Calculated properties

- FrOCN in Ima2: DFT (r2SCAN) elastic shear modulus 6.7 GPa, Young's modulus (Y) 17.9 GPa, Poisson's ratio (μ) 0.33, mass density 4.84 g/cm^3, bulk modulus 17.9 GPa, universal anisotropic index 0.13
- Sc4C2Se in Cmcm: DFT (r2SCAN) elastic shear modulus 78.2 GPa, Young's modulus (Y) 192 GPa, Poisson's ratio (μ) 0.22, mass density 4.16 g/cm^3, bulk modulus 116 GPa, universal anisotropic index 0.16
- CoNi9Ga2 in P4/mmm: DFT (r2SCAN) elastic shear modulus 98.7 GPa, Young's modulus (Y) 256 GPa, Poisson's ratio (μ) 0.29, mass density 9.20 g/cm^3, bulk modulus 208 GPa, universal anisotropic index 0.94
- orthorhombic Ti3Sn: DFT (r2SCAN) elastic shear modulus 50 GPa
- Ba2HfNbO6 in Fm-3m: r2SCAN+rVV10 elastic shear modulus 101 GPa, Young's modulus (Y) 257 GPa
- CaNi4O8 in R-3m: DFT (r2SCAN) elastic shear modulus 58 GPa, Young's modulus (Y) 147 GPa
- AgNiSnS4 in Imma: DFT (r2SCAN) elastic shear modulus 21.6 GPa, Young's modulus (Y) 59.4 GPa, Poisson's ratio (μ) 0.38, mass density 4.96 g/cm^3, bulk modulus 78.8 GPa, universal anisotropic index 3.4
- RhHg2 in P4/mmm: DFT (r2SCAN) elastic shear modulus 43.5 GPa, Young's modulus (Y) 115 GPa, Poisson's ratio (μ) 0.32, mass density 13.1 g/cm^3, bulk modulus 105 GPa, universal anisotropic index 1.4
- MoSBr in F-43m: DFT (r2SCAN) elastic shear modulus 36.6 GPa, Young's modulus (Y) 90.8 GPa, Poisson's ratio (μ) 0.24, mass density 5.48 g/cm^3, bulk modulus 58.4 GPa, universal anisotropic index 0.25
- Ti2TaW2Mo4 in C2/m: DFT (r2SCAN) elastic shear modulus 88.4 GPa, Young's modulus (Y) 235 GPa, Poisson's ratio (μ) 0.33, mass density 11.9 g/cm^3, bulk modulus 227 GPa, universal anisotropic index 0.45
- Sn2GeSi in P63mc: DFT (r2SCAN) elastic shear modulus 39 GPa, Young's modulus (Y) 96 GPa
- Hf2AuGa3 in Cm: DFT (r2SCAN) elastic shear modulus 50.1 GPa, Young's modulus (Y) 134 GPa, Poisson's ratio (μ) 0.33, mass density 12.1 g/cm^3, bulk modulus 132 GPa, universal anisotropic index 2.2